First-principles data

HSE06+D3(BJ) gives SbOF [Pna21, No. 33] a lowest zone-center optical phonon frequency (negative if imaginary) of 45.14 cm^-1.

DFT (PBEsol) predicts that Sr4S3Se [Pm-3m] has a lowest zone-center optical phonon frequency (negative if imaginary) of 75.53 cm^-1, a mean high-frequency relative permittivity of 4.983, an isotropic average of the lattice thermal conductivity tensor at 300 K of 8.819 W/m-K, a mean phonon thermal conductivity κ_ph at 300 K, excluding phonon-isotope scattering of 8.936 W/m-K, a directionally averaged long-wavelength refractive index of 2.232 and a birefringence Δn (n_e − n_o) of 0.000.

CHGNet 0.3.0+D3(BJ) (machine-learned potential) predicts that YInO3 [Pnma, No. 62] ((001) in-plane biaxial strain of -1.5%) has a lowest zone-center optical phonon frequency (negative if imaginary) of 65.78 cm^-1.

PET-OMAD-S (machine-learned potential) gives WPd3 [I4/mmm, No. 139] ([110] axis strained uniaxially by +2%) a lowest zone-center optical phonon frequency (negative if imaginary) of 115.3 cm^-1.

DFT (PBEsol) gives Y2PdAs2 [P63mc, No. 186] a lowest zone-center optical phonon frequency (negative if imaginary) of 61.99 cm^-1.

HSE06 hybrid DFT gives CuAlSn [F-43m, No. 216] a lowest zone-center optical phonon frequency (negative if imaginary) of 174.5 cm^-1.

PET-MAD-S 1.6 (machine-learned potential) predicts that La2ZnAl3 [R-3m, No. 166] has a lowest zone-center optical phonon frequency (negative if imaginary) of 86.36 cm^-1.

DFT (PBEsol) predicts that MnCu2SiS4 [Pmn21, No. 31] has a lowest zone-center optical phonon frequency (negative if imaginary) of 58.07 cm^-1.

r2SCAN meta-GGA gives Sn5SSe4 [C2/m, No. 12] a lowest zone-center optical phonon frequency (negative if imaginary) of -59.86 cm^-1.

PET-OMat-S (machine-learned potential) gives Pd2AgSn2 [P3m1, No. 156] a lowest zone-center optical phonon frequency (negative if imaginary) of 73.63 cm^-1.

MACE-MPA-0 (machine-learned potential) gives BaSrCuSb2 [Cmc21] a lowest zone-center optical phonon frequency (negative if imaginary) of 38.05 cm^-1.

r2SCAN meta-GGA gives Sn2Ge3Si3 [R3m, No. 160] a lowest zone-center optical phonon frequency (negative if imaginary) of 45.48 cm^-1.

PET-OMAD-S (machine-learned potential) gives Cu3Au2Sn [C2/m, No. 12] ((010) in-plane biaxial strain of -2%) a lowest zone-center optical phonon frequency (negative if imaginary) of 69.38 cm^-1.

PBEsol+D3(BJ) gives CsRbZnTe [F-43m, No. 216] a lowest zone-center optical phonon frequency (negative if imaginary) of 47.96 cm^-1, a mean high-frequency relative permittivity of 7.302, a directionally averaged long-wavelength refractive index of 2.702 and a birefringence Δn (n_e − n_o) of 0.000.

HSE06 hybrid DFT predicts that RhIn2 [Cmc21, No. 36] has a lowest zone-center optical phonon frequency (negative if imaginary) of 32.30 cm^-1.

PET-MAD-S 1.6 (machine-learned potential) gives KLa2NbO6 [C2/m, No. 12] ((001) plane strained biaxially by +2%, remaining dimensions unchanged) a lowest zone-center optical phonon frequency (negative if imaginary) of 82.30 cm^-1.

PET-OMAD-S (machine-learned potential) gives TiVCSi [P-3m1, No. 164] a lowest zone-center optical phonon frequency (negative if imaginary) of 128.5 cm^-1.

DFT (PBEsol) predicts that reidite (ZrSiO4) [I41/a, No. 88] ((001) in-plane biaxial strain of +1.6%) has a lowest zone-center optical phonon frequency (negative if imaginary) of 194.4 cm^-1.

rev-vdW-DF2 predicts that SrPd2SiSb [I4mm] has a lowest zone-center optical phonon frequency (negative if imaginary) of 33.05 cm^-1.

DFT (PBEsol) gives YLuInO2 [I4mm] a lowest zone-center optical phonon frequency (negative if imaginary) of 60.81 cm^-1.

r2SCAN meta-GGA predicts that Sr3Ca5As4 [C2, No. 5] ([010]–[001] shear strain: +3.38%) has a lowest zone-center optical phonon frequency (negative if imaginary) of 37.87 cm^-1.

HSE06 hybrid DFT gives La2PdNiSn2 [P-6m2] a lowest zone-center optical phonon frequency (negative if imaginary) of 38.83 cm^-1.

HSE06 hybrid DFT predicts that Os4Al3Si [P4/mmm] (on the lattice of Fe4Al3Si) (remark: doubtful: a control may not isolate what it is meant to, or may not be quite as described) has a lowest zone-center optical phonon frequency (negative if imaginary) of 105.0 cm^-1.

HSE06 hybrid DFT predicts that HfZrZnIn [I4/mmm, No. 139] has a lowest zone-center optical phonon frequency (negative if imaginary) of 71.63 cm^-1.